Computed values

F-43m InP(110) on R3m BaTiO3(11-20) by r2SCAN+rVV10 → work of separation 1.12 J/m², shortest distance across 2.22 Å, interface dipole 1.63 eV
AgSn<sub>4</sub>Te<sub>5</sub> (No. 139) by r2SCAN+rVV10 → colour CIELAB (L*) 87, colour CIELAB (a*) 0.00, colour CIELAB (b*) 1, colour CIELAB (C*) 1
Nb<sub>2</sub>FeGa<sub>3</sub> (No. 194) by r2SCAN meta-GGA (remark: metallic, and in good metals electrons carry most of the heat) → bulk over shear modulus 1.70, longitudinal sound speed 5.94 km/s, transverse sound speed 3.41 km/s, mean sound speed 3.79 km/s, Debye temperature 460 K, minimum lattice thermal conductivity 1.2 W/(m K)
V3O4 (I41md) by r2SCAN+U → density 4.77 g/cm³, energy above competing phases -2 meV/atom
Mn<sub>2</sub>Sn<sub>3</sub>O<sub>8</sub> (No. 12) by r2SCAN+U → magnetic moment 0.00 μB per atom
MgHfAs<sub>2</sub> (No. 166) by GGA-PBEsol → volume 20.1 Å³ per atom
Nb<sub>2</sub>B<sub>2</sub>Sb (No. 59) by a learned potential, on a structure that the potential relaxed and DFT didn't → volume by a learned potential, on a structure that it relaxed and DFT didn't 14.18 Å³ per atom, formation energy by a learned potential, on a structure that it relaxed and DFT didn't -0.568 eV per atom, energy above rivals by a learned potential, on a structure that it relaxed and DFT didn't 133 meV per atom
YFe<sub>2</sub>Al<sub>9</sub> (No. 141) by r2SCAN meta-GGA → field gradient Vzz (Y) -3.99 ×10²¹ V/m², field gradient's asymmetry (Y) 0.08, field gradient Vzz (Fe) 5.24 ×10²¹ V/m², field gradient's asymmetry (Fe) 0.30
La<sub>2</sub>RhPd<sub>2</sub> (No. 38) by r2SCAN meta-GGA → resistivity times mean free path along worst axis 23.8 ×10⁻¹⁶ Ω m²
orthorhombic LuFeO<sub>3</sub> by HSEsol → formation energy -2.80 eV per atom
SrCuO<sub>2</sub> (No. 63) by r2SCAN meta-GGA → gap slope with pressure 1.5 meV/GPa, calculated gap slope with log volume -0.14 eV, calculated least direct gap slope with log volume -0.24 eV, log moment slope with log volume -0.02, hydrostatic bulk modulus 91.5 GPa
BaPd<sub>2</sub>P<sub>4</sub> (No. 139), hole carriers by HSE06 with spin–orbit coupling → highest power factor over relaxation time (300 K) 8.6 ×10¹⁰ W/(m K² s), highest power factor over relaxation time (600 K) 22 ×10¹⁰ W/(m K² s), highest power factor over relaxation time (900 K) 32 ×10¹⁰ W/(m K² s)